Within PBEsol+DMFT, Cr2MoVN4 (space group P3m1, No. 156) (biaxially strained by +1.6% in the (0001) plane) is found to have an electronic heat capacity coefficient of 17.536 mJ/(mol K²).
Within r2SCAN, Fe5NiIr4 (space group P4/mmm) is found to have an energy above the hull (EAH) of 32 meV atom⁻¹, an E_coh of 5.80 eV/atom, a density of states at the Fermi energy of 0.37 per eV per atom, a band value of the electronic specific heat coefficient of 8.8 mJ/(mol K²), a ρ of 14.14 g/cc and a ΔE_f with SOC of -0.148 eV/atom.
The (11-20) surface of Co3Zn (space group P-6m2) (5.0 Å film) was studied in PBEsol+DMFT, where its electronic heat capacity coefficient equals 151.96 mJ/(mol K²).
Within PBEsol+DMFT, Sc4HfTiIn6 (space group I4/mmm, No. 139) (biaxially strained by +1.5% in the (001) plane) is found to have an electronic heat capacity coefficient of 33.78 mJ/(mol K²).